Computed values

Task: estimate the PBEsol+DMFT result for SrTiSb (space group No. 139) (biaxial ε∥ = -0.5%, (110) plane).
Answer: Sommerfeld coefficient γ 13.737 mJ/(mol K²)